Simulation summary

We ran DFT (r2SCAN) on CaMg5 (F-43m) and found that its unscreened Drude plasma frequency ħω_p is 4.88 eV, its lowest plasmon energy ħω_pl is 10.34 eV, its LSPR quality factor −ε′/ε″ (λ = 633 nm) is 2.7, its solar absorptance at zero transmittance is 14 %, its T_vis of a 10 nm film is 33 % and its ⟨ε2^inter⟩ (800–2500 nm) is 62. When HfCuZnSn (Pmmm, No. 47) is calculated with DFT (r2SCAN), the unscreened Drude plasma frequency ħω_p is 5.14 eV, the minimum unscreened plasma energy over polarizations is 5.01 eV, the lowest plasmon energy ħω_pl is 15.24 eV, the solar absorptance at zero transmittance is 46 %, the T_vis of a 10 nm film is 21 % and the hyperbolic bandwidth is 0.00 eV. When SrNi₃Sn₂ (C2/m, No. 12) is calculated with DFT (r2SCAN), the unscreened Drude plasma frequency ħω_p is 3.40 eV, the minimum unscreened plasma energy over polarizations is 2.09 eV, the lowest plasmon energy ħω_pl is 12.55 eV, the LSPR quality factor −ε′/ε″ (λ = 633 nm) is 0.32, the solar absorptance at zero transmittance is 43 % and the T_vis of a 10 nm film is 43 %. When CaIrPdGe₂ (I-4m2, No. 119) is calculated with DFT (r2SCAN), the unscreened Drude plasma frequency ħω_p is 4.25 eV, the minimum unscreened plasma energy over polarizations is 4.08 eV, the lowest plasmon energy ħω_pl is 15.20 eV, the LSPR quality factor −ε′/ε″ (λ = 633 nm) is 0.28, the solar absorptance at zero transmittance is 43 % and the T_vis of a 10 nm film is 36 %. We ran DFT (r2SCAN) on Zr3CoAu (C2/m) and found that its unscreened Drude plasma frequency ħω_p is 2.37 eV, its minimum unscreened plasma energy over polarizations is 2.04 eV, its lowest plasmon energy ħω_pl is 14.76 eV, its LSPR quality factor −ε′/ε″ (λ = 633 nm) is 0.20, its solar absorptance at zero transmittance is 39 % and its T_vis of a 10 nm film is 21 %. When Ag5TeO6 (C2/m) is calculated with DFT (r2SCAN), the unscreened Drude plasma frequency ħω_p is 1.79 eV, the minimum unscreened plasma energy over polarizations is 0.54 eV, the solar absorptance at zero transmittance is 75 %, the T_vis of a 10 nm film is 75 %, the hyperbolic bandwidth is 0.38 eV and the ⟨ε2^inter⟩ (800–2500 nm) is 7.6. When MgRuGa5 (P4/mmm) is calculated with DFT (r2SCAN), the unscreened Drude plasma frequency ħω_p is 4.71 eV, the minimum unscreened plasma energy over polarizations is 4.58 eV, the lowest plasmon energy ħω_pl is 14.81 eV, the LSPR quality factor −ε′/ε″ (λ = 633 nm) is 0.07, the solar absorptance at zero transmittance is 38 % and the T_vis of a 10 nm film is 17 %. When Ca₂Pd₂Si (C2/c, No. 15) is calculated with DFT (r2SCAN), the unscreened Drude plasma frequency ħω_p is 3.44 eV, the minimum unscreened plasma energy over polarizations is 2.02 eV, the lowest plasmon energy ħω_pl is 11.47 eV, the LSPR quality factor −ε′/ε″ (λ = 633 nm) is 0.24, the solar absorptance at zero transmittance is 42 % and the T_vis of a 10 nm film is 33 %. When TiMn₂Al₅ (I4/mmm, No. 139) is calculated with DFT (r2SCAN), the unscreened Drude plasma frequency ħω_p is 2.92 eV, the minimum unscreened plasma energy over polarizations is 1.94 eV, the lowest plasmon energy ħω_pl is 17.34 eV, the solar absorptance at zero transmittance is 44 %, the T_vis of a 10 nm film is 19 % and the hyperbolic bandwidth is 0.00 eV. When BaCaZn₁₇ (R3m, No. 160) is calculated with DFT (r2SCAN), the unscreened Drude plasma frequency ħω_p is 4.07 eV, the lowest plasmon energy ħω_pl is 11.53 eV, the LSPR quality factor −ε′/ε″ (λ = 633 nm) is 0.39, the solar absorptance at zero transmittance is 27 %, the T_vis of a 10 nm film is 13 % and the hyperbolic bandwidth is 0.00 eV. We ran DFT (r2SCAN) on SrCoRuSi₂ (I-4m2, No. 119) and found that its unscreened Drude plasma frequency ħω_p is 3.60 eV, its minimum unscreened plasma energy over polarizations is 3.06 eV, its lowest plasmon energy ħω_pl is 14.98 eV, its solar absorptance at zero transmittance is 52 %, its T_vis of a 10 nm film is 35 % and its hyperbolic bandwidth is 0.00 eV. When Hf₄AgN₂ (Cmcm, No. 63) is calculated with DFT (r2SCAN), the unscreened Drude plasma frequency ħω_p is 3.26 eV, the minimum unscreened plasma energy over polarizations is 2.48 eV, the lowest plasmon energy ħω_pl is 16.08 eV, the solar absorptance at zero transmittance is 48 %, the T_vis of a 10 nm film is 29 % and the hyperbolic bandwidth is 0.00 eV. When Sr3InAlSi2 (Imm2) is calculated with DFT (r2SCAN), the unscreened Drude plasma frequency ħω_p is 2.36 eV, the minimum unscreened plasma energy over polarizations is 0.83 eV, the lowest plasmon energy ħω_pl is 0.69 eV, the interband absorption edge is 0.67 eV, the width Δ(ħω) of the transparency band above the plasmon is 0.00 eV and the solar absorptance at zero transmittance is 59 %. When SrAg3Sn (Cm) is calculated with DFT (r2SCAN), the unscreened Drude plasma frequency ħω_p is 3.96 eV, the minimum unscreened plasma energy over polarizations is 3.55 eV, the lowest plasmon energy ħω_pl is 8.64 eV, the LSPR quality factor −ε′/ε″ (λ = 633 nm) is 0.17, the solar absorptance at zero transmittance is 40 % and the T_vis of a 10 nm film is 22 %. When La₅GeS₄ (I4/m, No. 87) is calculated with r²SCAN+rVV10, the unscreened Drude plasma frequency ħω_p is 4.22 eV, the minimum unscreened plasma energy over polarizations is 4.03 eV, the lowest plasmon energy ħω_pl is 11.99 eV, the solar absorptance at zero transmittance is 56 %, the T_vis of a 10 nm film is 60 % and the hyperbolic bandwidth is 0.00 eV. When HfZn₅ (Cmmm, No. 65) is calculated with DFT (r2SCAN), the unscreened Drude plasma frequency ħω_p is 5.84 eV, the minimum unscreened plasma energy over polarizations is 5.47 eV, the lowest plasmon energy ħω_pl is 14.01 eV, the LSPR quality factor −ε′/ε″ (λ = 633 nm) is 0.20, the solar absorptance at zero transmittance is 39 % and the T_vis of a 10 nm film is 26 %.